When orthorhombic BeCdO₂ (space group Pmn2₁) is calculated with HSE06 hybrid DFT, the softest optical mode frequency at q = 0 (negative if unstable) is 74.21 cm^-1.